CuPt-ordered AlGaAs2 (R3m, No. 160) by PBE → unit-cell volume (hexagonal axes, 12 atoms) 283.8 Å³
Ca3SiO (Imma) by HSE06 → cell volume 418.2 Å³, number of formula units Z 4
RuCuAl (P4/nmm) by r2SCAN → volume of the conventional unit cell (6 atoms) 76.80 Å³
Al5Ga3N8 (P3m1, No. 156) by PET-MAD-S 1.6 (machine-learned potential) → conventional cell volume 172.5 Å³, number of formula units Z 1
Cu4CaAs2 (P4_2/mnm, No. 136) by r2SCAN → volume of the unit cell 216.4 Å³, number of formula units Z 2
GaAlIn2Se6 (P1, No. 1) by r2SCAN → unit-cell volume 275.4 Å³, number of atoms in the cell 10
Ca2GeO4 (Ama2, No. 40) by SevenNet-l3i5 (machine-learned potential) → unit cell volume 388.2 Å³, number of atoms in the cell 28, volume per atom 13.86 Å³
Pt2YGe2 (I4/mmm, No. 139) by WC → unit cell volume (10 atoms) 183.2 Å³
CaSn2S3 (P-3m1) by LDA → unit cell volume (Z = 1) 138.1 Å³
GaCuNiRh (F-43m, No. 216) by PBEsol → unit cell volume (16 atoms) 194.5 Å³, volume per atom 12.16 Å³
Ga3ScN4 (P-43m, No. 215) by CHGNet 0.3.0+D3(BJ) (machine-learned potential) → unit cell volume 97.42 Å³, number of atoms in the cell 8
MgLiAs (F-43m, No. 216) by PET-OMat-S (machine-learned potential) → cell volume V (Z = 4) 239.1 Å³
Pb5InCu4Ti6 (Amm2, No. 38) by PET-OMat-S (machine-learned potential) → volume of the conventional unit cell (32 atoms) 606.2 Å³, volume per atom 18.94 Å³
Ag3Rb2FrP2 (R-3m, No. 166) by r2SCAN → volume of the unit cell (hexagonal axes) 716.2 Å³, number of formula units Z 3
Cu2Co (I4/mmm, No. 139) by PBE → conventional cell volume 69.60 Å³, number of formula units Z 2
In4PdRh3 (R-3m, No. 166) by r2SCAN → unit cell volume (hexagonal axes) 400.8 Å³, number of atoms in the cell 24
HfY2CaSe6 (C2/m, No. 12) by r2SCAN → unit cell volume 552.4 Å³, number of formula units Z 2
AgNiMg2 (Fm-3m, No. 225) by BEEF-vdW → unit cell volume 267.3 Å³, number of atoms in the cell 16, volume per atom 16.70 Å³
CoFe3Y2Ge4 (C222, No. 21) by r2SCAN → cell volume 330.6 Å³, number of formula units Z 2, volume per atom 16.53 Å³
PbSnCl4 (P-1, No. 2) by PBEsol → unit-cell volume (Z = 2) 340.5 Å³
Cs4FrHBr4 (I4/m, No. 87) by r2SCAN → unit cell volume (20 atoms) 937.7 Å³
In2SbTe (P4/mmm, No. 123) by HSE06 → conventional cell volume (4 atoms) 115.2 Å³
SnTe (R-3m, No. 166) by optPBE-vdW → unit cell volume (hexagonal axes) 432.3 Å³, number of formula units Z 6, volume per atom 36.02 Å³
BiInSb2O6 (Pc, No. 7) by SevenNet-l3i5 (machine-learned potential) → cell volume V 383.9 Å³, number of formula units Z 2
CoZn2 (I41/amd) by r2SCAN → unit-cell volume 304.3 Å³, number of formula units Z 8
CrMn2SbO6 (R3, No. 146) by r2SCAN+U → volume of the conventional unit cell (hexagonal axes, Z = 3) 340.5 Å³
Ru2SrO6 (P-31m, No. 162) by PBEsol → cell volume V 120.8 Å³, number of atoms in the cell 9, volume per atom 13.42 Å³
AlB2-type HfB2 (P6/mmm, No. 191) by rVV10 → cell volume V (3 atoms) 30.13 Å³
ZrHfO4 (I4_1/a, No. 88) by r2SCAN → conventional cell volume (24 atoms) 268.7 Å³, volume per atom 11.20 Å³
Si4SeS3 (C2) by rVV10 → cell volume V 392.7 Å³, number of formula units Z 2, volume per atom 24.54 Å³
Cd6TeSe5 (P31m, No. 157) by PBEsol → unit cell volume 348.9 Å³, number of atoms in the cell 12
CdMgBr2I2 (Pmm2) by PET-OMat-S+D3(BJ) (machine-learned potential) → volume of the conventional unit cell 215.5 Å³, number of atoms in the cell 6, volume per atom 35.91 Å³